[r2SCAN with HSE06 band edges] cubic SrTiO3, H_i defect, in the growth that favours it most (remark: The perfect crystal gains by a distortion that a defect or a carrier set off in another calculation, so it is probably unstable at 0 K, and these numbers are for the undistorted form): formation energy with Fermi level in mid gap = 0.37 eV